Computed values

With r2SCAN+U+rVV10, we obtain for saltonseaite (K3NaMnCl6) (R-3c) a theoretical change in the smallest direct energy gap per unit volumetric strain of 1.33 eV, a d(log moment)/d(log volume) of 0.00 and a hydrostatic bulk modulus of 23.3 GPa.

Calculations on Ti3O3N2 (Cm) with r²SCAN (remark: signs depend on the cell's orientation) yield a piezoelectric stress coefficient e11 of -0.13 C/m2, a piezoelectric stress coefficient e12 of -0.01 C/m2, a piezoelectric stress coefficient e13 of 0.33 C/m2, a piezoelectric stress coefficient e15 of 0.08 C/m2, a piezoelectric stress coefficient e24 of 0.22 C/m2 and a piezoelectric stress coefficient e26 of 0.09 C/m2.